Q: What does r2SCAN give for AgTaO2(SeO3) (Pbcm)?
A: The heat of formation is -1.73 eV atom⁻¹.